Crystal, Symmetry, System, Method, Remark, Result
PtPd2W, No. 139, "(001) biaxial strain, ε = +4.5%", DFT-r2SCAN, -, lattice parameter a 4.011 Å; lattice parameter c 7.714 Å; mass density 15.83 g/cc; mean distance to the closest neighbouring atom 2.783 Å; shortest center-to-vertex distance in the Pt coordination polyhedron 2.783 Å; first-shell Pt bond distance (max.) 2.837 Å
Al2Pd6Ti, No. 12, -, DFT-r2SCAN, -, per-atom electron population of the occupied Ti(3d) states 2.7; Ti 3d-band center vs. E_F (occupied states) -2.81 eV; per-atom electron population of the occupied Pd(4d) states 9.3; Pd 4d-band center vs. E_F (occupied states) -3.37 eV; per-atom electron population of the occupied Al(3p) states 2.2; Al 3p-band center vs. E_F (occupied states) -3.62 eV
FeCr(PO4)2, R3, -, r²SCAN+U, -, ΔE_f -2.29 eV per atom
MgTe, Pm-3n, -, r²SCAN+rVV10, -, nearest-neighbour Mg–Te distance 2.80 Å
Al4Sb3As, No. 215, -, DFT-r2SCAN, -, rms displacement of Al along one axis at 0 K 5.3 pm; rms displacement of Al along one axis at 300 K 10.0 pm; rms displacement of As along one axis at 0 K 4.3 pm; rms displacement of As along one axis at 300 K 9.2 pm; rms displacement of Sb along one axis at 0 K 3.9 pm; rms displacement of Sb along one axis at 300 K 9.4 pm
InHf2N, No. 160, -, MACE-MPA-0 (machine-learned potential), -, lowest optical phonon frequency at Γ (imaginary shown as negative) 72.37 cm-1
CdPSeTe2, No. 12, -, rVV10, without LO-TO splitting, highest phonon wavenumber at q = 0 (without LO–TO splitting) 394 cm-1
barium trisulfide (102) surface, No. 113, -, r²SCAN+rVV10, -, surface formation energy 0.56 J m-2
rubidium metaphosphate, No. 15, -, DFT-r2SCAN, -, mass density 3.36 g/cc; energy relative to the most stable decomposition products 148 meV atom⁻¹; cohesive energy 4.83 eV per atom
AgIn0.75Ga0.25Se2, No. 122, configurationally random alloy, DFT-HSE06, -, computed band gap in the presence of spin-orbit coupling 0.99 eV; computed E_g bowing factor 0.13 eV
IrGa3, Cmcm, -, DFT-r2SCAN, -, average Bader charge of Ir -1.34 e; average Bader charge of Ga 0.45 e
NiGaSbS4, R-3m, -, r²SCAN+rVV10, -, volume 20.3 Å³/atom
MoSeTe, No. 160, "(0001) biaxial strain, ε = -1.5%", r²SCAN+rVV10, -, volume 22.6 Å³/atom
SnZnSbAs (001) surface, No. 9, "terminated by half a plane of SbAs, with ZnSn beneath, from the bulk band edges", DFT-HSE06, -, CBM depth below vacuum 4.36 eV
In2Au8Mn, No. 71, -, DFT-r2SCAN, -, unsigned quadrupole coupling constant (QCC) of In 118 MHz; highest NQR transition frequency for In 19.6 MHz
AuCoSc2C, No. 123, -, DFT-r2SCAN, "metallic, and in good metals electrons carry most of the heat", "K/μ 1.86; speed of longitudinal sound waves 5.46 km s⁻¹; sound velocity v_T (shear mode) 3.05 km s⁻¹; mean acoustic wave velocity 3.40 km s⁻¹; θ_Debye 407 K; κ_L,min 1.0 W m⁻¹ K⁻¹"